Simulation summary

crystal & space group & case & functional & remark & result \\
\hline
Th₂IrAs₂ & P6₃/mmc, No. 194 & - & r²SCAN & - & E_f -1.38 eV atom⁻¹ \\
tristrontium magnesium disilicate & C2/c, No. 15 & - & r²SCAN & - & m_e* (DOS) 0.45 m0; conduction band effective density of states N_c at 300 K 7.5e+18 per cm³; spacing of the two lowest CBs 0.69 eV; hole mass 7.1 m0; DOS effective mass m*_DOS (holes) 8.0 m0; effective density of states in the valence band at 300 K 5.7e+20 per cm³ \\
Fe5Zn3 & Pmm2 & - & r²SCAN & - & worst-axis resistivity scaling figure of merit ρ_0 × λ 14.2 ×10⁻¹⁶ Ω m²; degree of spin polarization of the current 86 % \\
Ga2SiSe & I-42d & (110) surface, sites: 1 & RPA, on RPBE's structures & - & RPA adsorption energy of CO -0.15 eV \\
A-phase vanadium dioxide & P4/ncc, No. 130 & - & r2SCAN+U & - & principal EFG component V_zz at the V site 6.51 ×10²¹ V/m²; V quadrupolar asymmetry parameter η_Q 0.17; V quadrupolar coupling magnitude 8.19 MHz; max. NQR freq. (V) 1.75 MHz \\
PrPdP & P6₃/mmc, No. 194 & - & r2SCAN with spin–orbit coupling & The undoped crystal's own electrons and holes change the coefficient by 10 μV/K or more up to 10²¹ per cm³ at 300 K, up to 10²¹ at 600 K and up to 10²¹ at 900 K, and the second set's often at heavier doping and lower temperature too. Those values, of which some even have their sign reversed, hang on the overlap, and on giving electrons and holes the same relaxation time. r2SCAN can close a real gap. In the DFT code and without spin-orbit coupling, HSE06 gives these bands no gap & relaxation-time-normalized electrical conductivity of the undoped crystal at 300 K 150 ×10¹⁸ per Ω m s; relaxation-time-normalized electrical conductivity of the undoped crystal at 600 K 150 ×10¹⁸ per Ω m s; relaxation-time-normalized electrical conductivity of the undoped crystal at 900 K 150 ×10¹⁸ per Ω m s \\
Cs₂Be₂AsP & Cm, No. 8 & - & r2SCAN+rVV10 & - & electron effective mass along [010] 0.46 m0; electron mass in a direction 15° away from the perpendicular to the b–c plane 0.81 m0; electron effective mass m_e* at 15° from c 2.8 m0 \\
Cd₄MgS₄Se & R3m, No. 160 & under biaxial strain of +1.6% in the (112̄0) plane & r²SCAN & - & V/N 25.9 A^3/atom \\
LiPa₃O₈ & I4/mmm, No. 139 & - & DD-r2SCANH with spin-orbit coupling & - & calculated band-gap energy 4.63 eV \\
AuAsTe & Pca2₁, No. 29 & - & r2SCAN+rVV10 & - & convex hull distance ΔE_hull 33 meV/atom; atomization energy per atom 3.15 eV atom⁻¹; crystal density 8.52 g/cc; formation enthalpy with spin-orbit coupling -0.025 eV atom⁻¹ \\
magnesium indium sulfide (211) surface & Fd3̄m, No. 227 & top layer a half layer of In₂S₄, then S, from the bulk band edges & HSE & - & surface ionization potential 7.89 eV \\
LaPdAgSi₂ & I4̄m2, No. 119 & - & r²SCAN & - & occupation n_4d per Ag atom 9.7; centre of gravity of the occupied Ag 4d states with respect to the Fermi energy -5.59 eV; occupation n_3p per Si atom 3.0; centre of gravity of the occupied Si 3p states with respect to the Fermi energy -3.17 eV \\